Computed values

MACE-MPA-0 (machine-learned potential) gives Ba$_2$MoAgO$_6$ in C2/m a volume of 15.2 Å³ per atom.